Crystal; Space group; System; Method; Result; observed
Cs2UCd2As4; No. 12; -; r²SCAN+rVV10; "energy above the convex hull 72 meV/atom; crystal binding energy relative to isolated atoms 3.09 eV/atom; mass density 6.31 g/cm^3; spin-orbit-corrected formation energy per atom -0.613 eV/atom"; -
tetragonal SrO2(001) covered by cubic BaS(100); -; -; r²SCAN+rVV10; "work of interfacial separation 0.449 J/m2; shortest interatomic distance across the interface 2.71 Å; interface dipole Δ -0.0458 eV"; -
Co2Pd3Ni(11-20) surface; No. 156; 7.9 Å thick film; GGA-PBEsol; surface energy per unit area 2.11 J/m2; -
Sr13Y6F43; R3; -; r²SCAN; "avg. Bader charge (Sr) 1.73 e; avg. Bader charge (Y) 2.32 e; avg. Bader charge (F) -0.85 e"; -
Rb4Ca3H10; No. 139; -; r²SCAN; "mean Rb on-site force constant 25 N/m; mean Ca on-site force constant 103 N/m; mean H on-site force constant 36 N/m"; -
ZrTi2N; Cmmm; -; r²SCAN; maximum phonon energy 78 meV; -
La2CoAl4Ge2; No. 139; -; r²SCAN; "absorption cross section per particle volume (C_abs/V) for a small sphere immersed in water, 400 to 700 nm 11 μm²/μm³; absorption cross section per particle volume (C_abs/V) for a small sphere immersed in water, 700 to 1350 nm 4.9 μm²/μm³"; -
Ba2Au4Zn3In; No. 115; -; r²SCAN; "plasma frequency 4.06 eV; root-mean-square Fermi velocity 5.82 ×10⁵ m/s; product of resistivity and mean free path 18.8 ×10⁻¹⁶ Ω m²; lowest plasma frequency ω_p 3.15 eV; maximum plasma frequency 4.45 eV; best-axis ρλ 15.5 ×10⁻¹⁶ Ω m²"; -
Sc2MgO; No. 160; -; r²SCAN; "interband imaginary permittivity ε″ at 3 eV 6.1; interband imaginary permittivity ε″ at 5 eV 5.3"; -
Ba2B12H12; Fm-3; -; r²SCAN; "interband imaginary permittivity ε″ at 3 eV 0.45; interband imaginary permittivity ε″ at 5 eV 0.30"; -
Ti5WZn2; No. 139; -; GGA-PBEsol; ΔH_f -0.11 eV/atom; -
NaThON; R-3m; -; r²SCAN; electron band mass 0.53 m_e; -
layered perovskite K2NiF4; -; -; r²SCAN+U; "avg. Bader charge (K) 0.89 e; avg. Bader charge (Ni) 1.48 e; avg. Bader charge (F) -0.81 e"; -
TiTaNbRh; No. 216; -; DFT-LDA; N(E) within ~0.2 eV of E_F 0.831 states/eV per atom; -
Hf2RhPd; C2/m; -; r²SCAN; "plasma frequency 3.87 eV; root-mean-square Fermi velocity 4.02 ×10⁵ m/s; product of resistivity and mean free path 13.8 ×10⁻¹⁶ Ω m²; lowest plasma frequency ω_p 3.46 eV; maximum plasma frequency 4.14 eV; best-axis ρλ 12.6 ×10⁻¹⁶ Ω m²"; -
EuScAs; No. 139; -; r²SCAN; "unscreened free-electron (Drude) plasma energy 1.92 eV; minimum Drude plasma frequency over polarization directions 1.45 eV; lowest plasmon energy 13.98 eV; solar absorptance of an opaque sample 64 %; visible light transmittance of a 10 nm film 48 %; bandwidth of hyperbolic dispersion 0.00 eV"; -
Ca3Hf2ZrAs6; C2/m; -; r²SCAN; "lightness in the CIE L*a*b* color space 71; CIELAB red-green coordinate a* 0.00; CIELAB b* 18; chroma C* 18"; -
wurtzite GaAs; P63mc; (10-10) surface, ending in GaAs over GaAs, from the bulk band edges; r²SCAN; conduction band minimum below the vacuum level 4.07 eV; GaAs (F-43m): surface electron affinity = 4.07 eV (300 K)
Na2Li2Ca8BiSb3O4(110) surface; No. 47; -; r²SCAN+rVV10; valence band maximum below the vacuum level 2.32 eV; -
Hf3Zr2Se10; -; sheet; r²SCAN+D3(BJ)-ATM; conduction band minimum below the vacuum level 5.05 eV; -
LaCo2Al; No. 194; -; r²SCAN; "local magnetic moment on La -0.05 μ_B; local magnetic moment on Co 1.64 μ_B; local magnetic moment on Al -0.04 μ_B"; -
MgRu4Sn3; No. 139; -; r²SCAN; ΔH_f -0.16 eV/atom; -
Sr2V2OF10; No. 64; -; r²SCAN+U; ΔH_f -3.49 eV/atom; -
CsWSO6; No. 149; -; GGA-PBEsol; volume per atom 15.8 A^3/atom; -
Hf3Pt12Ga; No. 123; -; r²SCAN; ΔH_f -0.99 eV/atom; -
C12H8Br2CoN4; No. 58; -; HSE; calculated E_g^dir 3.01 eV; -
La2GeWO8; No. 82; -; r²SCAN; "effective mass of holes in the a–b plane 5.0 m_e; c-axis hole effective mass 6.0 m_e"; -
NaCl-type CdS; -; H interstitial defect (H_i), growth conditions giving the lowest defect formation energy; r²SCAN with HSE06 band edges; formation energy with the Fermi level at midgap 0.97 eV; -
BaTm2ZnO5; No. 62; -; r²SCAN; static ε_r 18.1; static permittivity = 16.1 (at 9.9 GHz)
Hf2ZrGaC; Cmcm; (011) surface; r²SCAN; surface energy per unit area 2.02 J/m2; -
La4PSe3; No. 139; (001) biaxial strain, ε = +2.25%; PET-MAD-S 1.6 (machine-learned potential); "E_strain 15.33 meV/atom; mean biaxial stress (tension positive) 3.649 GPa"; -
Mn4FeCo3(013) surface; No. 71; -; r²SCAN; workfunction 3.79 eV; -